Computed values

## PbZrF6 (lead hexafluorozirconate) (P-6)
DFT-HSE06 results
computed minimum direct band gap: 6.16 eV
D_calc: 5.74 g/cm3
E_compound − E_competing phases: 90 meV/atom
expt.: PbZrF6 (Cmme): density 5.9 g/cm³

## NaZr2(AsO4)3 (sodium zirconium arsenate) (R-3c)
DFT-HSE06 results
computed minimum direct band gap: 5.98 eV

## SrMn2P2 (P-3m1)
r²SCAN+rVV10 results
computed minimum direct band gap: 1.18 eV

## Co3RhP8 (P1)
DFT-HSE06 results
computed minimum direct band gap: 0.75 eV

## MgTiO2 (P6_3/mmc)
DFT-HSE06 results
computed minimum direct band gap: 2.24 eV

## Cs2LiRhBr6 (P-3m1)
DFT-HSE06 results
computed minimum direct band gap: 2.96 eV

## NaCuMnS2 (P2/m)
DFT-r2SCAN results
computed minimum direct band gap: 1.71 eV

## TlY3Se5 (P21/m)
DFT-HSE06 results
computed minimum direct band gap: 2.12 eV

## GdOI (Pmmn)
r²SCAN+rVV10 results
computed minimum direct band gap: 3.08 eV

## Na4TeO5 (P-1)
DFT-PBE results
computed minimum direct band gap: 2.12 eV

## ZnBeF4 (zinc tetrafluoroberyllate) (I4_1/a)
DFT-r2SCAN results
computed minimum direct band gap: 6.52 eV

## NaMn3O4 (I-4)
r²SCAN+U results
computed minimum direct band gap: 1.19 eV

## ScSnO(BO3) (Pnma)
DFT-HSE06 results
computed minimum direct band gap: 3.94 eV

## Cs2FeCl4 (Imma)
r²SCAN+U+rVV10 results
computed minimum direct band gap: 3.02 eV

## Ca2P2Se6 (R-3)
DFT-HSE06 results
computed minimum direct band gap: 3.27 eV

## SiP4S4 (P-4)
optB86b-vdW results
computed minimum direct band gap: 1.35 eV